Calculated properties

cubic NaAcTl₂ (Fm3̄m) by r²SCAN+rVV10 → density 8.95 g/cm³, cohesive energy 2.79 eV/atom, states at Fermi level 0.306 per eV per atom